Calculated properties

PdUP in P6<sub>3</sub>/mmc / PBE / net moment: 2.99 μB/formula unit
NbTaAl<sub>2</sub>Sr<sub>2</sub>Ba<sub>2</sub>O<sub>12</sub> in Pmmm / HSE06 / magnetic moment: 0.00 μB per formula unit
MgZnBeTe3 in P1 / HSEsol / magnetic moment per formula unit: 0.00 μB
AlMn<sub>3</sub>Nb<sub>2</sub> in P6<sub>3</sub>/mmc / HSE06 (remark: other calculations of this phase find no net moment) / net magnetic moment: 8.39 μB per formula unit
V<sub>2</sub>GdLaO<sub>6</sub> in P4/mmm / HSEsol (remark: not the ground state; doubtful) / net moment per formula unit: 11.0 μB
β-nickel(II) oxalate / HSE06 / total magnetic moment per formula unit: 0.00 Bohr magnetons
KGeOsO<sub>5</sub> in C2/c / r²SCAN / magnetic moment: 2.0 μB/formula unit
Zr5O3 in C2 / r²SCAN / magnetic moment per formula unit: 0.00 μB
Cr<sub>20</sub>KS<sub>32</sub> in Cm / r²SCAN (remark: the magnetic order is undecided) / total spin moment: 45.00 μB/formula unit
CuNiO2 in C2/m / r2SCAN+U / total magnetic moment: 0.00 μB per formula unit
double perovskite ReCaSr<sub>2</sub>O<sub>6</sub> / r²SCAN (remark: the magnetic order is undecided) / magnetic moment: 1.0 μB per formula unit
LuMnSi2 in Pnma / PBE / total magnetic moment: 0.00 μB per formula unit